Calculated properties

crystal  space group  theory  remark  heat of formation [eV atom⁻¹]
rhombohedral MnPdF6  R-3, no. 148  r2SCAN+U  -  -2.10
tetragonal PbMgSe2  P4/mmm, no. 123  GGA-PBEsol  -  -0.52
monoclinic CaMnF5  C2/c, no. 15  r2SCAN+U  -  -3.41
monoclinic BaSrSn2Se4  P2/m, no. 10  HSE  doubtful: it includes the strain energy of another functional's geometry  -1.28
tetragonal Sc3TiPt12  P4/mmm, no. 123  r²SCAN  -  -1.08
Rb2PbI2Br2  I4/mmm  r2SCAN+rVV10  -  -1.42
rhombohedral Sc3Pd2Zn7  R-3m, no. 166  r²SCAN  -  -0.46
tetragonal LaCoN2  I-42d, no. 122  r²SCAN  -  -0.58